Simulation summary

monoclinic ordered Zr$_{0.625}$Ti$_{0.375}$Se (Cm) by PET-MAD-S 1.6 (machine-learned potential) => cell volume V 628.7 Å³, number of atoms in the cell 32
hexagonal CaYOs$_4$ (P6$_3$mc) by PBEsol => cell volume V 209.3 Å³, number of atoms in the cell 12
orthorhombic CsBa$_4$Si$_5$ (Cmcm) by r2SCAN+rVV10 => cell volume V (40 atoms) 1288 Å³
Bi6AsO12 (R-3) by r²SCAN => cell volume V (hexagonal axes) 837.9 Å³, number of formula units Z 3
W2CoPd4Cu (P4/mmm) by PBEsol => cell volume V (8 atoms) 110.8 Å³
B2 CoAl (Pm-3m) by MS-B86bl => cell volume V 22.77 Å³, number of atoms in the cell 2
orthorhombic Cs$_2$Pd$_3$Se$_4$ (Fmmm) by LDA => cell volume V (Z = 4) 963.0 Å³
trigonal GaIr$_2$O$_6$ (P321) by r²SCAN => cell volume V 275.4 Å³, number of formula units Z 3
hexagonal ZrWC$_2$ (P$\bar{6}$m2) by r²SCAN => cell volume V 46.97 Å³, number of formula units Z 1, volume per atom 11.74 Å³
Bi2PdO2S2 (Immm) by HSE06 => cell volume V (Z = 2) 254.4 Å³
trigonal CsAgTeCl$_6$ (P312) by SevenNet-l3i5 (machine-learned potential) => cell volume V (9 atoms) 333.0 Å³, volume per atom 36.99 Å³
triclinic Ag$_5$Au$_3$S$_4$ (P1) by r²SCAN => cell volume V 272.2 Å³, number of atoms in the cell 12
rhombohedral Ga$_3$Al$_2$PAs$_4$ (R3m) by PET-OMat-S+D3(BJ) (machine-learned potential) => cell volume V (hexagonal axes) 669.2 Å³, number of atoms in the cell 30
tetragonal WTcO$_6$ (P4/mmm) by PET-OMat-S (machine-learned potential) => cell volume V 110.7 Å³, number of atoms in the cell 8
tetragonal Ru$_2$CoNiAl$_4$ (P4mm) by PBEsol => cell volume V 99.24 Å³, number of atoms in the cell 8
rock-salt GaAs by OFR2 => cell volume V 148.4 Å³, number of atoms in the cell 8
orthorhombic Zr$_2$Al$_3$Ge (Pmm2) by r²SCAN => cell volume V 108.5 Å³, number of formula units Z 1
orthorhombic CdPbSe$_2$ (Pmc2$_1$) by LDA => cell volume V (8 atoms) 242.7 Å³
cubic Sc$_6$Sn$_2$N (Fm$\bar{3}$m) by mBEEF => cell volume V (Z = 4) 726.1 Å³
Na2CO3 (C2/m) by PBE => cell volume V 287.3 Å³, number of atoms in the cell 24
monoclinic Cu$_2$HfI$_6$ (P2$_1$/c) by r2SCAN+D4 => cell volume V 647.3 Å³, number of atoms in the cell 18
monoclinic Al$_4$P$_2$AsSb (Pm) by PBE+D3(BJ) => cell volume V 183.4 Å³, number of atoms in the cell 8
trigonal ordered InP$_{0.5}$Sb$_{0.5}$ (P3m1) by PBEsol => cell volume V (4 atoms) 118.9 Å³, volume per atom 29.72 Å³
cubic Au (Im$\bar{3}$m) by AM05 => cell volume V (2 atoms) 34.52 Å³